First-principles data

germanium/Zn0.625Mg0.375S0.6875Se0.3125 heterojunction on a (110) GaAs substrate by HSE06 + SOC → hole barrier from the first layer into the second 2.251 eV, calculated first layer's gap 0.711 eV, calculated second layer's gap 3.061 eV
Ca6Ir2In [Immm, #71] by r²SCAN → mean Bader basin volume (Ca) 17.6 Å³, mean Bader basin volume (Ir) 46.5 Å³, mean Bader basin volume (In) 55.4 Å³
Sr2MgSb2 [Cmc21, #36], under uniaxial strain of -2.4% in the [001] direction by r²SCAN → calculated band gap 1.12 eV
P4Se3 [R3m, #160] by r2SCAN+rVV10 → formation energy -0.04 eV per atom
YScCu [Pnma, #62] by r²SCAN → field gradient Vzz (Y) 3.11 ×10²¹ V/m², field gradient's asymmetry (Y) 0.89, field gradient Vzz (Sc) 1.16 ×10²¹ V/m², field gradient's asymmetry (Sc) 0.39, quadrupole coupling size (Sc) 6.19 MHz, highest NQR line (Sc) 1.31 MHz
LaRhTeO6 [P-31c, #163] by r²SCAN → static dielectric constant 13.7
Cs2Cu2VTe4 [C222, #21] by r2SCAN+rVV10 → magnetic moment 0.11 μB per atom
Hf6ZnIn [P4/mmm, #123] by r²SCAN → mean Bader basin volume (Hf) 19.7 Å³, mean Bader basin volume (Zn) 20.9 Å³, mean Bader basin volume (In) 25.9 Å³
MgIr3B4 [Cmcm, #63] by r²SCAN → permittivity at 633 nm (ε1) 15, permittivity at 633 nm (ε2) 14
beta-GaS, under uniaxial strain of -0.75% in the [11-20] direction by r2SCAN+D3(BJ) → hole mass (harmonic mean over directions) 0.482 m_e, energy relative to the unstrained cell 0.490 meV/atom, uniaxial stress, positive in tension -0.903 GPa
W3Mo2Ni [Amm2, #38] by PBEsol → elastic Debye temperature 339.6 K
InGaS2 [I4/mcm] by PBEsol → lowest optical phonon at the zone centre (negative if imaginary) 41.60 cm⁻¹
Sr5InGe2 [I4/mcm], (112) surface, ending in half a plane of Sr over Sr by r²SCAN → surface energy 0.60 J/m²
NbCoRuZn [F-43m, #216] by r²SCAN (remark: The state that began with all its spins parallel has moments of quite other sizes, and lies 22 meV per spin above this order in r2SCAN, which is far less than in the model. So its spins don't follow the model, and none of these values can be relied on) → Curie Weiss temperature -338 K, magnon bandwidth 139 meV, fastest magnon speed 67 km/s
TaMo [C2/m] by HSEsol → density of states within about 0.2 eV of the Fermi level 0.530 states/eV per atom
Zr2IrRu3 [R-3m, #166], +1.5% biaxial strain parallel to (0001) by r²SCAN (remark: doubtful: the average over energy may be far from the value at the Fermi level itself, and can even change the other way) → density of states within about 0.2 eV of the Fermi level 1.137 states/eV per atom